DFT results

## RbLiCd3O4 [Cm]
DFT-HSE06 results
cell volume V (18 atoms): 280.7 Å³
volume per atom: 15.59 Å³

## tetragonal Y$_{2}$Sb [P4/nmm]
MS-PBEl results
volume of the unit cell (6 atoms): 170.9 Å³

## trigonal Zn$_{6}$IrCa$_{2}$ [P$\bar{3}$m1]
PET-OMat-S (machine-learned potential) results
unit cell volume (Z = 1): 166.3 Å³

## rhombohedral Y$_{5}$CN$_{4}$ [R$\bar{3}$m]
PET-OMat-S (machine-learned potential) results
unit cell volume (hexagonal axes, 30 atoms): 452.7 Å³
volume per atom: 15.09 Å³

## orthorhombic Ni$_{2}$Cu$_{3}$Co$_{3}$ [Pmm2]
DFT-PBEsol results
unit cell volume: 85.76 Å³
number of atoms in the cell: 8

## trigonal SnScGeSbSe$_{5}$ [P3m1]
rVV10 results
volume of the conventional unit cell: 236.1 Å³
number of formula units Z: 1
volume per atom: 26.23 Å³

## monoclinic Hf$_{12}$BaS$_{8}$ [P2$_{1}$/m]
DFT-r2SCAN results
unit cell volume (Z = 2): 895.9 Å³

## hexagonal AlW$_{2}$C [P6$_{3}$/mmc]
optB86b-vdW results
cell volume V: 105.9 Å³
number of formula units Z: 2